First-principles data

formula & space group & system & method & remark & result \\
\hline
Al$_{2}$H$_{3}$F$_{3}$ & R32 & - & DD-r2SCANH & - & excess of the least direct gap over the band gap by DD-r2SCANH 0.05 eV \\
Pb$_{2}$ZrTiO$_{6}$(110) [perovskite (100)] deposited on cubic BN(100) & - & - & r2SCAN+rVV10 & - & work of separation 2.87 J/m²; shortest distance across 1.38 Å; interface dipole -1.15 eV \\
amorphous Ge21As18Se61 & - & - & r²SCAN & a learned potential made the glass & static dielectric constant 9.087 \\
NaNi(CO$_{3}$)$_{2}$ & R$\bar{3}$ & - & r2SCAN+U & - & field gradient's asymmetry (C) 0.00; field gradient Vzz (O) 10.5 ×10²¹ V/m²; field gradient's asymmetry (O) 0.47; quadrupole coupling size (O) 6.48 MHz; highest NQR line (O) 1.87 MHz \\
RbCoSe2 & C2/c & - & r²SCAN & doubtful: it includes the strain energy of another functional's geometry & energy of formation -0.72 eV/atom \\
K3NaZr2Te6 & C2/m & - & r2SCAN+rVV10 & - & nearest neighbours (Zr–Te) 2.93 Å; nearest neighbours (Na–Te) 3.15 Å; nearest neighbours (K–Te) 3.35 Å \\
AlIn$_{3}$O$_{6}$ (aluminum indium oxide) & R3 & - & r²SCAN & - & lowest optical phonon at the zone centre (negative if imaginary) 138.3 cm⁻¹; mean electronic relative permittivity 4.131; long-wavelength refractive index (mean over directions) 2.033; birefringence (extraordinary less ordinary index) -0.055 \\
Fr$_{4}$ZrSe$_{4}$ (francium zirconium selenide) & I$\bar{4}$2m & - & r2SCAN+rVV10 & - & volume 43.9 Å³/atom \\
Co$_{2}$Al$_{2}$Si (cobalt aluminum silicide) & P$\bar{3}$m1 & +2% uniaxial strain along [0001] & HSE & without LO-TO splitting & top optical phonon 392 cm-1 \\
2H-tungsten(IV) selenide & - & +3% shear strain between [11-20] and [0001] & LDA & - & lowest optical phonon at the zone centre (negative if imaginary) 27.75 cm⁻¹ \\
HfSnPtSe$_{6}$ (hafnium tin platinum selenide) & R3 & +1.2% biaxial strain in the (0001) plane & PET-OMat-S+D3(BJ) (machine-learned potential) & - & lowest optical phonon at the zone centre (negative if imaginary) 36.57 cm⁻¹ \\
Ca2Zn5In & Cmcm & - & r²SCAN & - & electrons per atom (filled shells, Zn 3d) 10; band centre from the Fermi level (filled shells, Zn 3d) -7.42 eV; electrons per atom (filled shells, In 5s) 1.6; band centre from the Fermi level (filled shells, In 5s) -5.58 eV; electrons per atom (filled shells, In 5p) 3.4; band centre from the Fermi level (filled shells, In 5p) -1.85 eV \\
KLiPaCl$_{6}$ (potassium lithium protactinium chloride) & P$\bar{3}$1c & - & r2SCAN+rVV10 & - & magnetisation 0.044 T \\
CsCeSeF$_{2}$ & Cmcm & - & r2SCAN+rVV10 & - & volume 26.3 Å³/atom \\
MnAu$_{2}$Zn$_{5}$ intermetallic & I4/mmm & - & r²SCAN & - & elastic constant (C11) 144 GPa; elastic constant (C12) 83.8 GPa; elastic constant (C13) 93.5 GPa; elastic constant (C33) 128 GPa; elastic constant (C44) 58.0 GPa; elastic constant (C66) 46.8 GPa \\
Sr$_{3}$NiO$_{4}$ (strontium nickel oxide) & I4/mmm & - & r2SCAN+U & - & net moment 0.00 μB/atom \\
Sc$_{3}$Pd$_{2}$Ge$_{4}$ (scandium palladium germanide) & C2/m & neutral Sc monovacancy (13-fold site), 27-atom cell & GGA-PBEsol & - & density of states within about 0.4 eV of the Fermi level 0.490 states/eV per atom \\
MgZn$_{3}$Se$_{4}$ (magnesium zinc selenide) & P$\bar{4}$3m & Zn-on-Se antisite & r2SCAN with HSE06 band edges & - & zero phonon line (hole capture at charge +1) 1.45 eV; relaxation energy (hole capture at charge +1) 0.59 eV; mean phonon energy (hole capture at charge +1) 18 meV; lower bound on the Huang Rhys factor (hole capture at charge +1) 32.7; classical barrier to nonradiative capture (hole capture at charge +1) 0.31 eV; emission peak if radiative (hole capture at charge +1) 0.86 eV \\
dimagnesium silicate & P$\bar{3}$m1 & - & the RPA on two polymorphs & - & correction by the RPA to the energy above the start 0.0 meV per atom; energy above the start by the RPA 0.0 meV per atom \\
MgCo$_{4}$(P$_{2}$O$_{7}$)$_{4}$ & P1 & - & r2SCAN+U & - & elastic constant (C45) 5.9 GPa; elastic constant (C46) 5.1 GPa; elastic constant (C56) -5.8 GPa \\
Ge2OF5 & C2/m & holes & HSE06 with spin–orbit coupling & - & Seebeck coefficient at 300 K (doping 1e+18 per cm³) 715 μV/K; Seebeck coefficient at 300 K (doping 1e+19 per cm³) 517 μV/K; Seebeck coefficient at 300 K (doping 1e+20 per cm³) 320 μV/K; Seebeck coefficient at 300 K (doping 1e+21 per cm³) 129 μV/K \\
bismuth orthoarsenate & P2$_{1}$/c & substitutional Sn impurity at the Bi site & r2SCAN with HSE06 band edges & - & emission width at 300 K (electron capture at charge 0) 0.67 eV \\
MgSc2ZrO6 & R3 & - & GGA-PBEsol & - & shear modulus (Hill average) 78.26 GPa; Young's modulus (Hill average) 203.4 GPa; elastic constant C11 300.6 GPa; elastic constant C12 145.7 GPa; elastic constant C13 102.3 GPa \\
CaFe$_{3}$O$_{5}$ (calcium iron oxide) & Cmcm & at 600 K & r2SCAN+U & - & median free path (heat carriers) 8.0 nm; median speed (heat carriers) 3.4 km/s; median lifetime (heat carriers) 2.1 ps \\
sulvanite Cu$_{3}$NbTe$_{4}$ & P$\bar{4}$3m & H interstitial & DD-RSH-CAM & - & transition level above valence band (+1/0) 0.65 eV; transition level below conduction band (+1/0) 0.98 eV; transition level above valence band (0/-1) 0.80 eV; transition level below conduction band (0/-1) 0.83 eV \\
BaMo(AsO$_{4}$)$_{2}$ & P$\bar{3}$ & - & r2SCAN+U & - & mean electron mass 50.00 m_e \\
Cd$_{3}$O$_{2}$Se & Cmcm & (010) facet & r2SCAN+rVV10 & - & surface energy 0.38 J/m2 \\
Rb$_{2}$SF$_{6}$ & Fm$\bar{3}$m & - & r²SCAN & - & energy above hull 69 meV/atom; cohesive energy 3.31 eV/atom; density 3.41 g/cm³ \\
CrFe$_{3}$Pd$_{6}$ intermetallic & P2$_{1}$/m & - & r²SCAN & - & electrons per atom (filled shells, Cr 3d) 4.9; band centre from the Fermi level (filled shells, Cr 3d) -1.78 eV; electrons per atom (filled shells, Fe 3d) 6.4; band centre from the Fermi level (filled shells, Fe 3d) -3.61 eV; electrons per atom (filled shells, Pd 4d) 9.4; band centre from the Fermi level (filled shells, Pd 4d) -3.20 eV \\
GaVO3 & Cmcm & - & r2SCAN+U & - & net moment 0.00 μB/atom \\
ScZr$_{3}$ intermetallic & P6$_{3}$/mmc & - & r²SCAN & metallic, and in good metals electrons carry most of the heat & bulk over shear modulus 1.83; longitudinal sound speed 5.12 km/s; transverse sound speed 2.88 km/s; mean sound speed 3.21 km/s; Debye temperature 333 K; minimum lattice thermal conductivity 0.74 W/(m K) \\
Ta$_{3}$Nb$_{2}$CN$_{4}$ & P3m1 & - & r²SCAN & - & lattice constant a 2.963 Å; lattice constant c 14.38 Å; density 12.10 g/cm³; mean distance to the nearest neighbour 2.220 Å \\